Compound  Symmetry  Functional  Result
triclinic AsKReTe₇W₅  #1  DFT (r2SCAN)  unit cell volume 388.6 Å³; number of formula units Z 1
tetragonal AlCHfSc₂  #123  SCAN+rVV10  unit cell volume 88.55 Å³; number of atoms in the cell 5
ZnIr2S4  Fd-3m  DFT (r2SCAN)  unit cell volume (Z = 8) 998.9 Å³
tetragonal Ga₈Lu₂Pd  #123  PET-OMat-S (machine-learned potential)  unit cell volume (11 atoms) 205.3 Å³
Ni2Pd  Pnma  DFT (r2SCAN)  unit cell volume 146.0 Å³; number of atoms in the cell 12
orthorhombic GeO₈SiZr₂  #35  MACE-MPA-0 (machine-learned potential)  unit cell volume (24 atoms) 262.9 Å³
Hf2Bi  P4/nmm  r2SCAN+rVV10  unit cell volume (6 atoms) 143.5 Å³
In4GaP4Sb  Imm2  hybrid DFT (HSE06)  unit cell volume 524.4 Å³; number of formula units Z 2; volume per atom 26.22 Å³
Y2CrMoCSi2  Cm  PET-OMat-S (machine-learned potential)  unit cell volume 234.1 Å³; number of formula units Z 2
tetragonal CCuLa₂Pt  #123  r2SCAN+rVV10  unit cell volume 109.7 Å³; number of atoms in the cell 5
trigonal C₄MoSi₂W  #156  hybrid DFT (HSE06)  unit cell volume 90.84 Å³; number of formula units Z 1
tetragonal Cu₂RhTi  #139  MACE-MPA-0 (machine-learned potential)  unit cell volume 107.3 Å³; number of atoms in the cell 8; volume per atom 13.41 Å³
HgSb  Pbca  DFT (PBEsol)  unit cell volume 461.3 Å³; number of atoms in the cell 16
monoclinic ordered Sn₀.₆Si₀.₃₅Ge₀.₀₅  #6  DFT (PBEsol)  unit cell volume 571.5 Å³; number of atoms in the cell 20
monoclinic Ga₅Sc₄Si₃  #8  hybrid DFT (HSE06)  unit cell volume (24 atoms) 425.3 Å³; volume per atom 17.72 Å³
monoclinic CK₂N₂  #12  MACE-MPA-0 (machine-learned potential)  unit cell volume 181.4 Å³; number of atoms in the cell 10